{"compound": "Bi2Te2S", "space_group": "P21/m, monoclinic", "system": "mobile electrons", "method": "HSE06 + spin-orbit coupling", "highest power factor over relaxation time (with a coefficient of at least 100 microvolt per K, 300 K) [×10¹⁰ W/(m K² s)]": 17}
{"compound": "AsTaO4", "space_group": "Cmc21, orthorhombic", "method": "vdW-DF", "calculated band gap [eV]": 2.71}
{"compound": "RuCr6", "space_group": "P21/m, monoclinic", "method": "r²SCAN", "volume [Å³/atom]": 13.2}
{"compound": "RhWNb4", "space_group": "P2/m, monoclinic", "method": "r²SCAN", "elastic constant (C44) [GPa]": 49.0, "elastic constant (C55) [GPa]": 82.8, "elastic constant (C66) [GPa]": 48.0, "elastic constant (C15) [GPa]": -23.9, "elastic constant (C25) [GPa]": 15.9, "elastic constant (C35) [GPa]": 14.8}